Simulation summary

When Ni3InGa2 [P-3m1] is calculated with r²SCAN, the volume of the unit cell is 79.20 Å³, the number of formula units Z is 1 and the volume per atom is 13.20 Å³.